monoclinic GaYGeO₅ (space group No. 4) was studied in DFT (r2SCAN), where its formation energy from the elements equals -2.61 eV atom⁻¹.
Within DFT (r2SCAN), tetragonal NiAmBN (space group No. 129) is found to have a formation energy from the elements of -0.95 eV atom⁻¹.
Within r2SCAN+U, cubic FeRb₃F₆ (space group No. 225) is found to have a formation energy from the elements of -2.90 eV atom⁻¹.
tetragonal Co₂TiSi₂ (space group No. 139) was studied in DFT (r2SCAN), where its formation energy from the elements equals -0.54 eV atom⁻¹.
Within r2SCAN+U, rhombohedral VMn₂SbO₆ (space group No. 148) is found to have a formation energy from the elements of -1.96 eV atom⁻¹.
antiperovskite PbCa₃O (space group No. 221) was studied in DFT (PBEsol), where its formation energy from the elements equals -1.64 eV atom⁻¹.
Within r2SCAN+rVV10, triclinic CuBP₂Se₆ (space group No. 1) is found to have a formation energy from the elements of -0.08 eV atom⁻¹.
Rb2Pd3S4 (space group Fddd) was studied in hybrid DFT (HSE06), where its formation energy from the elements equals -0.89 eV atom⁻¹.